Computed values

Crystal	Symmetry	Functional	Result
Sr<sub>2</sub>CoTeO<sub>6</sub>	P-1, No. 2	r²SCAN+U	convex hull distance ΔE<sub>hull</sub> 0.0 meV atom⁻¹; density ρ 6.03 g/cm³; ΔH<sub>f</sub> (incl. SOC) -2.236 eV atom⁻¹
Ca<sub>2</sub>Rh<sub>2</sub>Sb	C2/c, No. 15	r²SCAN	Rh–Sb nearest-neighbor distance 2.62 Å; Ca–Rh nearest-neighbor distance 3.05 Å
KPtBi	Cmcm, No. 63	r²SCAN+rVV10	modulus of rigidity 12 GPa; Young's modulus (Y) 32 GPa
CuO	P4<sub>2</sub>/mmc, No. 131	r²SCAN and PBEsol+U	frequency ω of the strongest infrared-active mode 503 1/cm; IR intensity of the most intense mode 454 km/mol; total integrated IR intensity 778 km/mol; frequency of the highest polar LO mode 597 1/cm